Pd₅Rh₄ [I4/mmm] / OFR2 / magnetic moment: 0.00 μB per formula unit
Hg₂Ti₃C₂ [R-3m] / DFT (r2SCAN) / magnetic moment: 0.00 μB per formula unit
BiCu₂O₆P [Pnma] / hybrid DFT (HSE06) / magnetic moment: 0.00 μB per formula unit
Os₃Zr₄Cl₂ [P-4m2] / DFT (PBE) / total spin moment per formula unit: 0.00 μB
Ti₃PdSe₆ [R-3] / r2SCAN+rVV10 / net moment: 0.00 μB/formula unit
CrBaSO [P2₁/m] / DFT (r2SCAN) / net magnetic moment: 0.00 μB per formula unit
GaTi₄C₃ [P6₃/mmc] / DFT (r2SCAN) / net moment: 0.00 μB/formula unit
Co₄Ru₂ScZrC₂ [I4/mmm] / DFT-LDA (remark: another spin order may be lower) / magnetic moment per formula unit: 0.88 μB